First-principles data

Crystal  Space group  System  Theory  Result  lab value
trigonal Cd3Mg3Se4Te2  P3m1  neutral Cd on the Te site (next to 4 Cd), 48-atom cell, μi = μi(pure element)  r²SCAN  ΔEf 3.18 eV  -
cubic Cd3MgO4  P-43m  CB electrons  HSE06 + SOC  thermoelectric power at 900 K and a carrier density of 1e+18 cm⁻³ -458 μV/K; thermoelectric power at 900 K and a carrier density of 1e+19 cm⁻³ -265 μV/K; thermoelectric power at 900 K and a carrier density of 1e+20 cm⁻³ -104 μV/K  -
orthorhombic Hg3CdRh2  Cmmm  uniaxial strain ∥ [010]: -3%  vdW-DF-cx  DOS near EF (about ±0.2 eV) 0.397 states/eV per atom  -
rhombohedral ZrCaO3  R-3c  -  r2SCAN+rVV10  mass per unit volume 4.56 g/cm³; formation energy with respect to competing phases 38 meV per atom; energy of cohesion 6.96 eV atom⁻¹  ZrCaO3 (perovskite type, Pnma): density 4.621 g/cm³ (X-ray cell volume)
monoclinic RhY6P2Se3  C2/m  -  r²SCAN  occupied Se 4p band centre relative to EF -4.55 eV  -
LiGaBr4  P21/c  -  r2SCAN+rVV10  enthalpy of formation -1.22 eV atom⁻¹  -
tetragonal GaAu5Sb  P4/mmm  -  r²SCAN  Re εr at 633 nm wavelength -19; dielectric loss factor ε″ at 633 nm wavelength 15  -
La2Ru2Ga  Cmce  -  r²SCAN  unscreened Drude plasma frequency ħω_p 2.97 eV; lowest of the three principal unscreened plasma energies 2.75 eV; energy of the lowest plasmon mode 11.33 eV; fraction of incident sunlight absorbed by an opaque specimen 44 %; visible light transmittance of a 10 nm film 18 %; hyperbolic bandwidth 0.00 eV  -
orthorhombic MoW6Ta5  Immm  -  r²SCAN  imaginary part of the interband dielectric function at 3 eV 19; imaginary part of the interband dielectric function at 5 eV 21  -
orthorhombic Ti3GeO8  Cmmm  -  r2SCANh, of the electrons alone, at long wavelengths  birefringence δ 0.205; RI 2.393  -
monoclinic Nb3Ta6Te2S3  P2_1/m  -  r²SCAN  Fermi-level DOS including spin-orbit effects 0.46 per eV per atom  -
cubic GdB12  Fm-3m  -  r²SCAN  bulk modulus 221 GPa  -